Calculations on tetragonal NbAu4 (space group I4/m, no. 87) with SevenNet-l3i5 (machine-learned potential) yield a cell volume of 179.1 Å³ and a number of formula units Z of 2.
Calculations on trigonal Al5InSb6 (space group P31m, no. 157) with DFT-LDA yield a unit cell volume (12 atoms) of 353.9 Å³.
Calculations on tetragonal SrTa3Au (space group P4/nmm, no. 129) with r²SCAN yield a volume of the conventional unit cell of 229.2 Å³ and a number of formula units Z of 2.
With r²SCAN+rVV10, we obtain for tetragonal RuNiCu (space group I4mm, no. 107) a volume of the conventional unit cell of 70.88 Å³ and a number of atoms in the cell of 6.
Calculations on BaTa2O6 (space group Fm-3m) with r²SCAN yield a volume of the unit cell of 507.6 Å³, a number of formula units Z of 4 and a volume per atom of 14.10 Å³.
Calculations on cubic W6InSn (space group Pm-3, no. 200) with r²SCAN yield a volume of the unit cell of 133.8 Å³ and a number of atoms in the cell of 8.
Calculations on trigonal Zr2SnH3 (space group P-3m1, no. 164) with r²SCAN yield a unit-cell volume (12 atoms) of 154.4 Å³.
With GGA-PBE, we obtain for tetragonal PbHfO3 (space group P4mm, no. 99) a volume of the conventional unit cell of 73.44 Å³, a number of atoms in the cell of 5 and a volume per atom of 14.69 Å³.
Calculations on monoclinic PbGd2Te4 (space group P2/m, no. 10) with r²SCAN+rVV10 yield a unit cell volume of 251.0 Å³ and a number of formula units Z of 1.
With r²SCAN, we obtain for Sb2O3 (space group P21/c) a volume of the unit cell (Z = 4) of 354.4 Å³.
Calculations on γ-InSe (space group R3m, no. 160) with HSE06+D3(BJ) yield a unit cell volume (hexagonal axes, 12 atoms) of 337.0 Å³.
With r²SCAN, we obtain for orthorhombic Cd3Zn2Se2Te3 (space group Imm2, no. 44) a unit cell volume of 596.6 Å³ and a number of atoms in the cell of 20.
Calculations on orthorhombic In3Al2As4Sb (space group Imm2, no. 44) with HSE yield a unit cell volume of 546.8 Å³ and a number of formula units Z of 2.
With SevenNet-l3i5 (machine-learned potential), we obtain for orthorhombic Pt5Cd (space group Cmmm, no. 65) a unit-cell volume (12 atoms) of 195.1 Å³.
Calculations on PdIn2 (space group I4/mcm) with SevenNet-0 (machine-learned potential) yield a conventional cell volume of 259.1 Å³ and a number of formula units Z of 4.
Calculations on triclinic Sr2VO4 (space group P-1, no. 2) with r²SCAN+U yield a volume of the unit cell (56 atoms) of 740.3 Å³.
With r²SCAN, we obtain for Ga4As2O9 (space group Pmc21) a unit cell volume (Z = 4) of 731.4 Å³ and a volume per atom of 12.19 Å³.
Calculations on hexagonal HfZr3W3 (space group P6mm, no. 183) with r²SCAN yield a volume of the conventional unit cell (Z = 1) of 137.5 Å³ and a volume per atom of 19.65 Å³.
Calculations on nitratine (NaNO3) (space group R-3c) with r²SCAN yield a unit cell volume (hexagonal axes, Z = 6) of 363.3 Å³.
With r²SCAN+U+rVV10, we obtain for triclinic Bi2FeO5 (space group P1, no. 1) a unit cell volume (48 atoms) of 628.3 Å³.
With GGA-PBEsol, we obtain for Sr2CaInN3 (space group P4/mmm) a unit cell volume (7 atoms) of 131.3 Å³.
Calculations on delafossite CuInO2 (space group R-3m) with MACE-MPA-0 (machine-learned potential) yield a unit-cell volume (hexagonal axes) of 172.8 Å³ and a number of atoms in the cell of 12.
Calculations on tetragonal Ta3Mo (space group P4/nmm, no. 129) with DFT-LDA yield a cell volume of 133.2 Å³, a number of formula units Z of 2 and a volume per atom of 16.65 Å³.
Calculations on YGG (Y3Ga5O12) with vdW-DF3-opt2 yield a conventional cell volume (160 atoms) of 1874 Å³.
Calculations on tetragonal CdHfN2 (space group I4_1/amd, no. 141) with WC yield a cell volume V (16 atoms) of 201.4 Å³ and a volume per atom of 12.59 Å³.
With GGA-PBEsol, we obtain for Ag4SnSiS2Te4 (space group Cm) a cell volume of 657.9 Å³ and a number of atoms in the cell of 24.
With r²SCAN+rVV10, we obtain for AgCd2InS4 (space group Cm) a unit cell volume (16 atoms) of 394.4 Å³ and a volume per atom of 24.65 Å³.
With r²SCAN, we obtain for Ca2LaGa6 (space group P6/mmm) a unit-cell volume of 209.8 Å³ and a number of formula units Z of 1.
Calculations on P2TeS2 (space group C2/m) with r²SCAN+rVV10 yield a cell volume V (20 atoms) of 463.4 Å³ and a volume per atom of 23.17 Å³.
With GGA-PBEsol, we obtain for monoclinic Cs2BaCd2O4 (space group C2/m, no. 12) a volume of the conventional unit cell of 395.3 Å³, a number of atoms in the cell of 18 and a volume per atom of 21.96 Å³.
Calculations on Ba6Pt2Au (space group P-31m) with r²SCAN yield a unit cell volume (Z = 1) of 428.1 Å³ and a volume per atom of 47.57 Å³.
Calculations on rock-salt CoO (space group Fm-3m) with PBE+U yield a cell volume V (8 atoms) of 79.92 Å³.